Simulation summary

tetragonal CsAuCl3 perovskite [I4/mmm] by rev-vdW-DF2 => unit cell volume (20 atoms) 593.4 Å³
CoCu [P-6m2] by DFT-r2SCAN => unit cell volume (Z = 1) 22.54 Å³
LiCu [R-3m] by PET-MAD-S 1.6 (machine-learned potential) => volume of the unit cell (hexagonal axes) 72.78 Å³, number of formula units Z 3
Pb<sub>8</sub>MnFe<sub>2</sub>F<sub>24</sub> [P2<sub>1</sub>/c] by r2SCAN+U => unit-cell volume (70 atoms) 1030 Å³
HgIF [I2<sub>1</sub>2<sub>1</sub>2<sub>1</sub>] by HSE06+D3 => unit cell volume (12 atoms) 353.2 Å³, volume per atom 29.43 Å³
platinum monogermanide [P2<sub>1</sub>3] by PET-OMat-S (machine-learned potential) => unit cell volume 135.0 Å³, number of formula units Z 4
TiMo<sub>2</sub>VTe<sub>8</sub> [Pmm2] by r2SCAN+rVV10 => volume of the unit cell 313.1 Å³, number of formula units Z 1
Sc<sub>2</sub>ZnGa<sub>3</sub> [Fmmm] by DFT-r2SCAN => cell volume (48 atoms) 833.8 Å³